Compound; Theory; Work of separation [J/m2]; Shortest film–substrate distance [angstrom]; Work function of PrMg₂ minus that of Ta₂AlC [eV]
PrMg₂ (111) [Fd3̄m]/Ta₂AlC (0001) [P6₃/mmc] junction; r²SCAN+rVV10; 3.13; 2.97; -1.28